compound & symmetry & case & method & remark & result \\
\hline
Ti on O-terminated diamond(110) & - & - & r²SCAN & - & interface energy per unit area -4.92 J/m² \\
TaSeAt & F-43m & - & r2SCAN+rVV10 & - & electronic DOS at the Fermi energy 0.64 per eV per atom \\
Ho$_{3}$CuSiS$_{7}$ & P6$_{3}$, No. 173 & (11$\bar{2}$0) facet, Ho (out of HoS) termination above Ho, S (out of HoS) and S, from the bulk band edges & r²SCAN & 4f levels left out & valence band maximum below the vacuum level 4.32 eV \\
Ag$_{2}$SnTe$_{3}$ & Imm2, No. 44 & - & r2SCAN+rVV10 & - & D(E$_{F}$) with spin-orbit interaction 0.09 per eV per atom \\
CaRhIr & Imma, No. 74 & - & r²SCAN & - & C11 265 GPa; C12 101 GPa; C13 142 GPa; C22 245 GPa; C23 109 GPa; C33 222 GPa \\
GdMoC$_{2}$ & Pnma, No. 62 & - & r²SCAN & - & max. atomic-sphere spin moment m$_{s}$ 6.91 μB; average spin splitting in the highest 1 eV of occupied states 0.034 eV; splitting between spin-up and spin-down bands averaged over the bottom 1 eV of empty states 0.031 eV; energy difference E$_{non}$-AM − E$_{AM}$ between the most stable non-altermagnetic and altermagnetic orders 0.5 meV per magnetic atom \\
LaRhPdSnSb & P4/nmm, No. 129 & - & r²SCAN & - & resistivity–mean free path product along the worst axis 24.8 ×10⁻¹⁶ Ω m² \\
Sc$_{2}$MnAuC & P4/mmm, No. 123 & at 2 GPa & MACE-MPA-0 (machine-learned potential) & not the ground state & lowest Γ-point phonon frequency excluding acoustic modes (imaginary reported as negative) 61.53 1/cm \\
BiSc2O2 & I4/mmm & - & r²SCAN & - & modulus of elasticity in shear 36 GPa; E 94 GPa \\
Y$_{4}$CNS$_{2}$ & P2/m, No. 10 & - & r²SCAN & - & wavelength of the reflectance dip 390 nm; reflectance at the dip 20 % \\
La$_{5}$InTe$_{8}$ & I$\bar{4}$, No. 82 & - & r2SCAN+rVV10 shifted to the HSE06 gap & - & refractive index n (λ → ∞) 3.33; electronic part of the relative permittivity (ε$_{el}$) 11.1; real part of the complex refractive index at 589 nm 4.08; double refraction at long wavelengths 0.071; double refraction for 589 nm light 0.084; direct optical absorption onset E$_{onset}$ at 1 μm⁻¹ 1.72 eV \\
TlCaCeBr6 & P-31c & - & r2SCAN+U shifted to the HSE06 gap & - & n$_{o}$(589 nm) 1.74; refractive index n$_{c}$ at 589 nm 1.72 \\
C$_{2}$H$_{8}$N$_{8}$O$_{6}$ & P$\bar{1}$, No. 2 & - & HSE06 & - & computed band gap 2.63 eV \\
Ti$_{3}$Pd$_{4}$Au$_{2}$ & P$\bar{1}$, No. 2 & - & r²SCAN & - & first-neighbor distance r(Ti–Pd) 2.65 angstrom; first-neighbor distance r(Ti–Au) 2.75 angstrom \\
Pd$_{4}$ZnAl$_{3}$ & R$\bar{3}$m, No. 166 & - & r²SCAN & - & ε$_{2}$^inter(3 eV) 4.2; ε$_{2}$^inter(5 eV) 5.3 \\
ordered Sc$_{0.2}$In$_{0.8}$N & I$\bar{4}$m2, No. 119 & - & LDA & - & harmonic mean of the directional hole effective masses 0.555 m_0 \\
Mg2BiSe & R-3m & - & r²SCAN & - & plasma frequency 4.74 eV; root-mean-square Fermi velocity 9.25 ×10⁵ m/s; ρλ 21.5 ×10⁻¹⁶ Ω m²; minimum plasma energy ħω_p 0.58 eV; maximum plasma energy ħω_p 5.80 eV; ρλ along the most favorable axis 14.5 ×10⁻¹⁶ Ω m² \\
K$_{2}$LuIO$_{6}$ & Fm$\bar{3}$m, No. 225 & - & HSE06 & - & computed E$_{g}$^dir 4.01 eV; bandgap calculated with spin–orbit coupling (SOC) 4.02 eV; computed smallest same-k valence-to-conduction gap with SOC 4.02 eV \\
K3AlP2 & P-1 & interstitial K, in the growth that favours it most & r2SCAN+rVV10 with HSE06 band edges & - & charge-state +1 formation energy (E$_{F}$ at the VB maximum) -0.27 eV \\
CaMgAgAuGa & C222$_{1}$, No. 20 & - & HSE06 & - & computed band gap 0.00 eV \\
NaMnCl$_{4}$ & P2/c, No. 13 & - & r2SCAN+rVV10 & - & modulus of elasticity in shear 11 GPa; E 30 GPa \\
HfZrMoRh & P4mm & at 3 GPa & r²SCAN & - & volumetric change -1.666 % \\
I4/mmm In(110) on R3m InSe(0001) & - & - & r2SCAN+rVV10 with HSE06 band edges & this method failed a lab check: a barrier's change between two metals on one substrate & φ$_{Bn}$ -0.16 eV; φ$_{Bp}$ 1.28 eV \\
BaSrMnTe3 & Pnma & - & r2SCAN+rVV10 & - & mean atomic volume 34.7 Å^3/atom \\